Formula & Symmetry & Functional & Result \\
\hline
Sc3SnS6 & #148 & r²SCAN & mean vibrational wavenumber of the Sc sublattice 203 cm^-1; mean vibrational wavenumber of the Sn sublattice 121 cm^-1; mean vibrational wavenumber of the S sublattice 229 cm^-1 \\
Li2BaMg(PO4)2 & #147 & r²SCAN & mean vibrational wavenumber of the Li sublattice 382 cm^-1; mean vibrational wavenumber of the Ba sublattice 114 cm^-1; mean vibrational wavenumber of the Mg sublattice 302 cm^-1; mean vibrational wavenumber of the P sublattice 646 cm^-1; mean vibrational wavenumber of the O sublattice 505 cm^-1 \\
K2CrH2F8 & #14 & r2SCAN+U & mean vibrational wavenumber of the K sublattice 122 cm^-1; mean vibrational wavenumber of the Cr sublattice 376 cm^-1; mean vibrational wavenumber of the H sublattice 1571 cm^-1; mean vibrational wavenumber of the F sublattice 281 cm^-1 \\
Ta3P6TeO24 & #146 & r²SCAN & mean vibrational wavenumber of the Ta sublattice 179 cm^-1; mean vibrational wavenumber of the P sublattice 642 cm^-1; mean vibrational wavenumber of the Te sublattice 156 cm^-1; mean vibrational wavenumber of the O sublattice 489 cm^-1 \\
ScAlSe3 & #62 & r2SCAN+rVV10 & mean vibrational wavenumber of the Sc sublattice 206 cm^-1; mean vibrational wavenumber of the Al sublattice 313 cm^-1; mean vibrational wavenumber of the Se sublattice 145 cm^-1 \\
Sc3MgRu2 & P4/mmm & r²SCAN & mean vibrational wavenumber of the Sc sublattice 206 cm^-1; mean vibrational wavenumber of the Mg sublattice 189 cm^-1; mean vibrational wavenumber of the Ru sublattice 147 cm^-1 \\
AuF4 & #43 & r²SCAN & mean vibrational wavenumber of the Au sublattice 158 cm^-1; mean vibrational wavenumber of the F sublattice 300 cm^-1 \\
Ba2La3Si3O12F & #176 & r²SCAN & mean vibrational wavenumber of the Ba sublattice 109 cm^-1; mean vibrational wavenumber of the La sublattice 133 cm^-1; mean vibrational wavenumber of the Si sublattice 585 cm^-1; mean vibrational wavenumber of the O sublattice 442 cm^-1; mean vibrational wavenumber of the F sublattice 216 cm^-1 \\
Ti2Ru3As2 & #160 & r²SCAN & mean vibrational wavenumber of the Ti sublattice 245 cm^-1; mean vibrational wavenumber of the Ru sublattice 187 cm^-1; mean vibrational wavenumber of the As sublattice 185 cm^-1 \\
Sc4Ge2O & #139 & r²SCAN & mean vibrational wavenumber of the Sc sublattice 193 cm^-1; mean vibrational wavenumber of the Ge sublattice 148 cm^-1; mean vibrational wavenumber of the O sublattice 403 cm^-1 \\
MoO3 & #33 & r²SCAN & mean vibrational wavenumber of the Mo sublattice 282 cm^-1; mean vibrational wavenumber of the O sublattice 449 cm^-1 \\
α-CaAlF5 & - & r²SCAN & mean vibrational wavenumber of the Ca sublattice 239 cm^-1; mean vibrational wavenumber of the Al sublattice 460 cm^-1; mean vibrational wavenumber of the F sublattice 314 cm^-1 \\
Sr3V2H2O5 & #71 & r²SCAN & mean vibrational wavenumber of the Sr sublattice 142 cm^-1; mean vibrational wavenumber of the V sublattice 288 cm^-1; mean vibrational wavenumber of the O sublattice 381 cm^-1; mean vibrational wavenumber of the H sublattice 1070 cm^-1 \\
BaCoNb2O8 & #2 & r2SCAN+U & mean vibrational wavenumber of the Ba sublattice 79 cm^-1; mean vibrational wavenumber of the Co sublattice 349 cm^-1; mean vibrational wavenumber of the Nb sublattice 256 cm^-1; mean vibrational wavenumber of the O sublattice 437 cm^-1 \\
AgPd2(PO4)2 & #70 & r²SCAN & mean vibrational wavenumber of the Ag sublattice 115 cm^-1; mean vibrational wavenumber of the Pd sublattice 192 cm^-1; mean vibrational wavenumber of the P sublattice 603 cm^-1; mean vibrational wavenumber of the O sublattice 507 cm^-1 \\
double perovskite Sr2LuNbO6 & - & r²SCAN & mean vibrational wavenumber of the Sr sublattice 129 cm^-1; mean vibrational wavenumber of the Lu sublattice 143 cm^-1; mean vibrational wavenumber of the Nb sublattice 254 cm^-1; mean vibrational wavenumber of the O sublattice 388 cm^-1 \\